In2MgTe4 in P-42m by PBEsol => volume of the conventional unit cell 241.6 Å³, number of formula units Z 1
B2 MoW in Pm-3m by TPSS => volume of the conventional unit cell 31.35 Å³, number of formula units Z 1, volume per atom 15.67 Å³
HNa3Te in Pnma by r2SCAN => volume of the conventional unit cell 466.6 Å³, number of formula units Z 4
Hg2Se3TeZn2 in P-4m2 by PET-OMat-S (machine-learned potential) => volume of the conventional unit cell 227.3 Å³, number of formula units Z 1, volume per atom 28.42 Å³
C4SiTaTi2 in P3m1 by PBEsol => volume of the conventional unit cell 99.95 Å³, number of atoms in the cell 8, volume per atom 12.49 Å³
IrPaSn in F-43m by r2SCAN+rVV10 => volume of the conventional unit cell (12 atoms) 283.8 Å³
CHf3N3Ta in P4/mmm by r2SCAN => volume of the conventional unit cell 91.96 Å³, number of atoms in the cell 8
Mg4NiRh in Cmmm by PET-OMat-S (machine-learned potential) => volume of the conventional unit cell (Z = 2) 203.8 Å³, volume per atom 16.99 Å³
LaBiSbO6 in P21/c by r2SCAN+rVV10 => volume of the conventional unit cell 998.6 Å³, number of atoms in the cell 72
Mg5Pd2Zn in Pbam by r2SCAN => volume of the conventional unit cell 277.1 Å³, number of formula units Z 2
Ba2O6ReSr in I4/m by r2SCAN => volume of the conventional unit cell 313.7 Å³, number of atoms in the cell 20
AuLi2Pt in Imm2 by r2SCAN => volume of the conventional unit cell 116.0 Å³, number of formula units Z 2
MgCdS2 in P-4m2 by r2SCAN => volume of the conventional unit cell (4 atoms) 95.92 Å³
orthorhombic MnCoSi in Pnma by r2SCAN => volume of the conventional unit cell (12 atoms) 143.9 Å³
Sr4GeSeBr2 in P2/m by PET-OMAD-S (machine-learned potential) => volume of the conventional unit cell (8 atoms) 259.0 Å³
O6PbSn3 in R3 by SevenNet-0 (machine-learned potential) => volume of the conventional unit cell (hexagonal axes) 571.9 Å³, number of atoms in the cell 30
Se2SnTe2V in P3m1 by rVV10 => volume of the conventional unit cell 162.5 Å³, number of formula units Z 1
B3Cr5 in I4/mcm by PBEsol => volume of the conventional unit cell 285.4 Å³, number of formula units Z 4
LaMgRh4 in F-43m by TM => volume of the conventional unit cell 418.7 Å³, number of atoms in the cell 24
AgCrSnSe4 in Imma by r2SCAN => volume of the conventional unit cell (Z = 4) 668.3 Å³, volume per atom 23.87 Å³
Cd3MgS4Se2Zn2 in P3m1 by PBE => volume of the conventional unit cell (Z = 1) 297.1 Å³
BeMg3Te4 in I-42m by MACE-MPA-0 (machine-learned potential) => volume of the conventional unit cell (Z = 2) 498.1 Å³, volume per atom 31.13 Å³
MoPt3 in Pm-3m by rSCAN => volume of the conventional unit cell 61.76 Å³, number of formula units Z 1, volume per atom 15.44 Å³
Al3CNP2Si in Cm by MACE-MPA-0 (machine-learned potential) => volume of the conventional unit cell (Z = 4) 477.5 Å³